Calculated properties

GaGd3O6 (Cmc21)
functional: r²SCAN
percent change of axes for 1 percent of volume (a): 0.36
percent change of axes for 1 percent of volume (b): 0.38
percent change of axes for 1 percent of volume (c): 0.25

ZnAgF4 (P21/c)
functional: r²SCAN
percent change of axes for 1 percent of volume (a): 0.36
percent change of axes for 1 percent of volume (b): 0.13
percent change of axes for 1 percent of volume (c): 0.68